{"compound": "barium tetragermanate-type BaSi4O9", "space_group": "#150", "system": "V_Ba center", "method": "r2SCAN with HSE06 band edges", "remark": "further charges may be stable", "zero phonon line (electron capture at charge -1) [eV]": 4.43, "relaxation energy (electron capture at charge -1) [eV]": 1.58, "mean phonon energy (electron capture at charge -1) [meV]": 84, "lower bound on the Huang Rhys factor (electron capture at charge -1)": 18.9, "classical barrier to nonradiative capture (electron capture at charge -1) [eV]": 1.28, "emission peak if radiative (electron capture at charge -1) [eV]": 2.85}
{"compound": "FeP3O9", "space_group": "#2", "method": "r2SCAN+U", "computed band gap [eV]": 2.28}
{"compound": "RhAgNaCl6", "space_group": "#163", "method": "r²SCAN", "mean Bader charge (Na) [e]": 0.87, "mean Bader charge (Ag) [e]": 0.77, "mean Bader charge (Rh) [e]": 1.12, "mean Bader charge (Cl) [e]": -0.46}
{"compound": "Cu2BiLaO2S2", "space_group": "#99", "system": "Mg_La center, in the growth regime where the defect forms most readily", "method": "r2SCAN with HSE06 band edges", "formation energy with Fermi level in mid gap [eV]": 0.58}
{"compound": "GaZn2AgS4", "space_group": "#121", "method": "r²SCAN", "density [g/cm³]": 4.42, "energy above competing phases [meV/atom]": 10, "cohesive energy [eV/atom]": 3.36}
{"compound": "Rb2AuCuSe2", "space_group": "C2/m", "method": "HSE", "computed band gap [eV]": 2.38}
{"compound": "AlZnIrCa", "space_group": "#38", "method": "r²SCAN", "width of hyperbolic range [eV]": 0.00, "mean interband ε2 from 800 to 2500 nm": 42}
{"compound": "ZnCr4GeC2", "space_group": "#187", "method": "r²SCAN", "remark": "metallic, and in good metals electrons carry most of the heat", "bulk over shear modulus": 1.52, "longitudinal sound speed [km/s]": 5.92, "transverse sound speed [km/s]": 3.50, "mean sound speed [km/s]": 3.88, "Debye temperature [K]": 504, "minimum lattice thermal conductivity [W/(m K)]": 1.4}
{"compound": "Ga2Ti6As", "space_group": "#189", "method": "r²SCAN", "mean Bader basin volume (Ti) [Å³]": 12.9, "mean Bader basin volume (Ga) [Å³]": 23.2, "mean Bader basin volume (As) [Å³]": 23.1}
{"compound": "TiSr2O3F2", "space_group": "#129", "system": "F_O center, 4f site at (0.75, 0.25, 0.29)", "method": "r2SCAN with HSE06 band edges", "remark": "further charges may be stable", "zero phonon line (hole capture at charge 0) [eV]": 3.26, "relaxation energy (hole capture at charge 0) [eV]": 0.96, "mean phonon energy (hole capture at charge 0) [meV]": 76, "lower bound on the Huang Rhys factor (hole capture at charge 0)": 12.6, "classical barrier to nonradiative capture (hole capture at charge 0) [eV]": 1.37, "emission peak if radiative (hole capture at charge 0) [eV]": 2.30}
{"compound": "PuCs2O3", "space_group": "#36", "method": "r²SCAN", "nearest neighbours (Pu–O) [Å]": 2.03, "nearest neighbours (Cs–O) [Å]": 2.99}
{"compound": "NiMgY2O6", "space_group": "#148", "method": "r2SCAN+U", "quadrupole coupling size (O) [MHz]": 5.94, "highest NQR line (O) [MHz]": 1.76}
{"compound": "AlAgS2", "space_group": "#156", "system": "(20-21) slab", "method": "r2SCAN+rVV10", "surface energy [J/m2]": 0.58}
{"compound": "LaCoP", "space_group": "P63/mmc", "method": "r²SCAN", "bulk modulus [GPa]": 108}
{"compound": "vacancy-ordered double perovskite PdCs2I6", "method": "r2SCAN+rVV10", "vibrational free energy (50 K) [meV/atom]": 12, "vibrational free energy (100 K) [meV/atom]": 0.0, "vibrational free energy (200 K) [meV/atom]": -38, "vibrational free energy (298 K) [meV/atom]": -88, "vibrational free energy (600 K) [meV/atom]": -286, "vibrational free energy (1000 K) [meV/atom]": -609}
{"compound": "Na2HBO2", "space_group": "#63", "method": "r²SCAN", "energy of formation [eV/atom]": -1.69}